Simulation summary

Q: What does DFT-r2SCAN give for tetragonal BaLaCoO₄ (I4mm, tetragonal)?
A: The cell volume (14 atoms) is 199.0 Å³.

Task: estimate the PET-OMAD-S (machine-learned potential) result for rhombohedral TiNbMo₄Ru₂ (R3̄m, rhombohedral).
Answer: unit cell volume (hexagonal axes, 24 atoms) 360.5 Å³

Q: What does r2SCAN+rVV10 give for orthorhombic BaSr₂SnSe₄ (Imma, orthorhombic)?
A: The unit-cell volume (Z = 4) is 997.1 Å³.

Q: What does DFT-r2SCAN give for orthorhombic CoNi₂ (Pnma, orthorhombic)?
A: The unit cell volume (12 atoms) is 127.0 Å³.

Task: estimate the PET-MAD-S 1.6+D3(BJ) (machine-learned potential) result for CdI2-type silicon disulfide.
Answer: unit cell volume 53.65 Å³ and number of formula units Z 1

Task: estimate the MACE-MPA-0 (machine-learned potential) result for tetragonal MnNi₄Si₂Ge₄ (I4̄2m, tetragonal).
Answer: unit cell volume 322.4 Å³, number of atoms in the cell 22 and volume per atom 14.66 Å³

Q: What does r2SCAN+D3(BJ) give for triclinic C₂₄H₁₈N₆ (P1̄, triclinic)?
A: The volume of the conventional unit cell is 465.0 Å³ and the number of atoms in the cell is 48.

Q: What does DFT-r2SCAN give for BaAu2AgZn2 (P-3m1)?
A: The unit cell volume (Z = 1) is 132.5 Å³.